Ba2HfOS3 (010) surface in Immm, No. 71, 12.4 Å film
functional: HSE06
computed minimum direct energy gap: 2.318 eV